Computed values

Al$_5$CuIrLa (Imm2) by r²SCAN -> energy above the convex hull 25 meV/atom, cohesive energy 4.77 eV/atom, DOS at E$_F$ 0.31 per eV per atom, band-structure Sommerfeld coefficient γ$_{band}$ 5.92 mJ/(mol K²), ρ$_{calc}$ 6.10 g/cm³, formation enthalpy with spin-orbit coupling -0.650 eV/atom
Ag$_6$Au$_5$Ga (C2/m) by r²SCAN -> energy above the convex hull 43 meV/atom, cohesive energy 3.15 eV/atom, DOS at E$_F$ 0.27 per eV per atom, band-structure Sommerfeld coefficient γ$_{band}$ 7.6 mJ/(mol K²), ρ$_{calc}$ 13.66 g/cm³, formation enthalpy with spin-orbit coupling -0.053 eV/atom
NbPd$_2$Se$_3$ (P2$_1$/m) by r2SCAN+rVV10 -> energy above the convex hull 94 meV/atom, cohesive energy 4.54 eV/atom, DOS at E$_F$ 0.56 per eV per atom, band-structure Sommerfeld coefficient γ$_{band}$ 7.86 mJ/(mol K²), ρ$_{calc}$ 7.17 g/cm³
ordered Sc$_{0.5}$Al$_{0.5}$N (P4/nmm) by GGA-PBEsol -> lowest q = 0 optical phonon frequency ν$_{opt}$ (minus sign if imaginary) 163.9 1/cm, directionally averaged linear coefficient of thermal expansion (CTE) at 300 K 9.500 ×10⁻⁶ K⁻¹, linear thermal expansion coefficient perpendicular to the c axis at 300 K 12.51 ×10⁻⁶ K⁻¹, CTE ∥ c at 300 K 3.486 ×10⁻⁶ K⁻¹, heat-capacity-weighted average of the mode Grüneisen parameters at 300 K 2.098, heat capacity C$_p$ at 300 K 36.72 J/(mol K)
Cu$_4$Sn$_4$Y$_3$ (Immm) by r²SCAN -> energy above the convex hull 0.0 meV/atom, cohesive energy 4.29 eV/atom, DOS at E$_F$ 0.19 per eV per atom, band-structure Sommerfeld coefficient γ$_{band}$ 5.1 mJ/(mol K²), ρ$_{calc}$ 7.31 g/cm³, formation enthalpy with spin-orbit coupling -0.568 eV/atom
Ti2GeN (R-3m) by PBEsol+DMFT -> Sommerfeld constant 6.540 mJ/(mol K²)
Ag$_3$Ni$_2$Rh (P4/mmm) by PBEsol+DMFT -> Sommerfeld constant 36.186 mJ/(mol K²)
tetracobalt nitride (Co4N) (Pm-3m) by r²SCAN -> energy above the convex hull 94 meV/atom, cohesive energy 4.65 eV/atom, DOS at E$_F$ 0.98 per eV per atom, band-structure Sommerfeld coefficient γ$_{band}$ 11.50 mJ/(mol K²), ρ$_{calc}$ 8.16 g/cm³